DFT results

formula  space group  theory  remark  magnetic moment [μB per formula unit]
NaMnGe  P4/nmm  DFT-r2SCAN  -  3.9
hexagonal ScMnNa₂O₃F  P6₃mc, hexagonal  r²SCAN+U  -  0.00
hexagonal potassium strontium phosphide KSrP  P6̄2m, hexagonal  DFT-r2SCAN  -  0.00
marcasite LiO2  Pnnm  DFT-HSE06  -  0.00
monoclinic lithium chromium bromide Li₂CrBr₄  C2/m, monoclinic  vdW-DF-C09  -  0.00
AlTa3S6  P6322  DFT-HSE06  -  0.00
cubic intermetallic Rh₂FeGa  Fm3̄m, cubic  DFT-PBE  -  4.26
cubic BaFeO3  Pm-3m  DFT-r2SCAN  -  4.00
hexagonal Hf₃Se₂S  P6̄2m, hexagonal  r²SCAN+rVV10  -  0.00
cubic intermetallic NbMn  Pm3̄m, cubic  DFT-r2SCAN  -  0.00
tetragonal barium hafnium oxide Ba₃Hf₅O₁₃  I4̄m2, tetragonal  DFT-r2SCAN  -  0.00
rhombohedral thallium zinc scandium selenide TlZnScSe₃  R3m, rhombohedral  DFT-r2SCAN  -  0.00
GdCr2Si2  I4/mmm  rev-vdW-DF2+U  another spin order may be lower  8.01
LiZn2InSe4  Pmn21  DFT-r2SCAN  -  0.00
CoNi3  R-3m  DFT-PBEsol  -  3.57
trigonal magnesium manganese tantalum selenide MgMnTa₂Se₆  P3, trigonal  r²SCAN+rVV10  the magnetic order is undecided  0.53
PrNi2Sb2  P4/nmm  DFT-r2SCAN  4f moments left out  0.00
monoclinic Al₃O₅H  C2/c, monoclinic  DFT-r2SCAN  -  0.00
NaBF4  P212121  DFT-r2SCAN  -  0.00
monoclinic indium manganese iodide InMnI₃  C2/m, monoclinic  r²SCAN+rVV10  another spin order may be lower  5.0
monoclinic cesium metaborate  C2, monoclinic  r²SCAN+rVV10  -  0.00
TcSi23O48  C2  PBE0  the magnetic order is undecided  3.00
rhombohedral intermetallic Ca₂MnPt₃  R3̄m, rhombohedral  DFT-r2SCAN  -  0.00
cubic sodium lithium zinc silicide NaLiZnSi  F4̄3m, cubic  DFT-r2SCAN  -  0.00